Calculated properties

Y2Mg3Ni2 in Cmmm, #65 by r²SCAN -> unit-cell volume (14 atoms) 301.1 Å³
Ce3B10C4 in Amm2, #38 by r²SCAN -> unit-cell volume (Z = 2) 367.5 Å³
Eu2AsCl in R-3m, #166 by r²SCAN -> unit-cell volume (hexagonal axes, 12 atoms) 341.8 Å³, volume per atom 28.48 Å³
wurtz-stannite Cu2ZnSiS4 by SevenNet-l3i5 (machine-learned potential) -> unit-cell volume 293.4 Å³, number of atoms in the cell 16
LaYPd2O5 in Pm, #6 by SCAN+rVV10 -> unit-cell volume (Z = 2) 236.0 Å³
SrGaMoO5 in C2/c, #15 by r2SCAN+U -> unit-cell volume (32 atoms) 431.7 Å³, volume per atom 13.49 Å³
AgNiMoF6 in R3, #146 by r2SCAN+U -> unit-cell volume (hexagonal axes) 375.8 Å³, number of formula units Z 3
K4AuCl3 in Pm-3m by MACE-MPA-0 (machine-learned potential) -> unit-cell volume 275.2 Å³, number of formula units Z 1, volume per atom 34.40 Å³
BaAgAl6 in P4/mmm by r²SCAN -> unit-cell volume 172.2 Å³, number of atoms in the cell 8, volume per atom 21.52 Å³
In3Ga2SbN6 in P3m1, #156 by PET-OMAD-S (machine-learned potential) -> unit-cell volume 174.0 Å³, number of atoms in the cell 12, volume per atom 14.50 Å³
Nb3B2As in P63/mmc, #194 by r²SCAN -> unit-cell volume (12 atoms) 168.0 Å³
AlTiTaN4 in C2/m, #12 by r²SCAN -> unit-cell volume (Z = 4) 269.4 Å³